DFT results

| Crystal | Space group | Case | Functional | Remark | Result |
|---|---|---|---|---|---|
| SrSn3Te4 | No. 6 | - | r2SCAN+rVV10 | - | D_calc 6.02 g/cm³; energy above the lowest-energy combination of other phases 40 meV per atom; cohesive energy Ec 3.48 eV atom⁻¹ |
| ordered Ba0.25Sr0.75Ag | No. 6 | - | r2SCAN meta-GGA | - | shear modulus 14.0 GPa; modulus of elasticity 36.0 GPa; Poisson's ratio ν 0.29; D_calc 5.27 g/cm³; incompressibility K 28.3 GPa; universal elastic anisotropy index 0.27 |
| CsBiCuCl5 | C2/c | - | r2SCAN+rVV10 | - | cesium 5p occupation number per atom 6.0; normalized first moment of the occupied Cs 5p projected density of states about the VBM -7.95 eV; bismuth 6s occupation number per atom 2.0; normalized first moment of the occupied Bi 6s projected density of states about the VBM -10.70 eV; bismuth 6p occupation number per atom 1.8; copper 3d occupation number per atom 9.8 |
| amorphous Sc/Ta-doped HfO2 (14 cation % Sc and 8 cation % Ta) | - | - | r2SCAN with HSE06's shift | a learned potential made the glass | calculated Tauc gap 5.181 eV; refractive index at a wavelength of 633 nm 2.122 |
| (201) La2Pd2Bi surface | No. 127 | Pd termination above La | r2SCAN+rVV10 | - | surface energy 0.94 J/m^2 |
| amorphous germanium-antimony-selenium (17 at.% Ge, 8 at.% Sb and 75 at.% Se) | - | - | r2SCAN with HSE06's shift | a learned potential made the glass; this method failed a lab check: Tauc gap, between like materials | calculated Tauc gap 1.662 eV |
| Ca2PtAu | No. 225 | - | HSE12s | - | DOS near EF (about ±0.2 eV) 0.346 states/eV per atom; Fermi-surface average of vF 8.982 10⁵ m/s |
| C20H28MgNa2O26 | C2/m | - | r2SCAN+rVV10 | - | E(VB) − E(VB−1) 0.00 eV |